| formula | space group | functional | result |
|---|---|---|---|
| CsSrSbCl6 | P312 | r2SCAN+rVV10 | electric field gradient (EFG) Vzz at cesium nuclei -1.24 ×10²¹ V/m²; asymmetry parameter of the electric field gradient at Cs 0.00; magnitude of CQ(Cs) 0.103 MHz; highest NQR transition frequency for Cs 0.022 MHz; electric field gradient (EFG) Vzz at strontium nuclei 2.07 ×10²¹ V/m²; asymmetry parameter of the electric field gradient at Sr 0.00 |
| CaOHBr | P63mc | r2SCAN | electric field gradient (EFG) Vzz at calcium nuclei 3.66 ×10²¹ V/m²; asymmetry parameter of the electric field gradient at Ca 0.00; magnitude of CQ(Ca) 3.62 MHz; highest NQR transition frequency for Ca 0.775 MHz; electric field gradient (EFG) Vzz at oxygen nuclei 11.7 ×10²¹ V/m²; asymmetry parameter of the electric field gradient at O 0.00 |
| VTiSc2O6 | R3 | r2SCAN+U | nearest-neighbour Ti–O distance 1.92 Å; nearest-neighbour Sc–O distance 2.03 Å; nearest-neighbour V–O distance 2.09 Å |
| RhSrF6 | R-3 | r2SCAN | energy above hull (E_hull) 36 meV atom⁻¹; cohesive energy of the solid 4.24 eV per atom; density ρ 4.09 g cm⁻³ |